Computed values

## MgGeN2 (space group I-42d), (102) surface
r2SCAN results
E_surf: 2.0 J/m^2

## CaNbO₄(3 0 4̄) surface (space group P2₁/c, monoclinic)
r2SCAN results
E_surf: 0.9 J/m^2

## NbV₃Cr₄Al₄(112̄0) surface (space group P3̄m1, trigonal)
r2SCAN results
E_surf: 2.1 J/m^2

## Ti5NbTe2 (space group P-4m2), (111) surface
r2SCAN+rVV10 results
E_surf: 1.7 J/m^2

## Pb2InTe2Br (space group P21/m), (10-4) surface
r2SCAN+rVV10 results
remark: perhaps lowered by a distortion
E_surf: 0.3 J/m^2

## Sc3AsTe (space group P21/m), (100) surface, 12.8 Å film
PET-OMat-S (machine-learned potential) results
E_surf: 0.7 J/m^2

## ordered Mg₀.₂₅Hg₀.₂₅Zn₀.₅S(0 0 1) surface (space group I4̄2m, tetragonal), half a plane of Zn termination above 2 S
r2SCAN results
E_surf: 0.7 J/m^2

## NiAs-type aluminum arsenide(0001) surface, half a plane of As termination above Al
r2SCAN results
E_surf: 0.8 J/m^2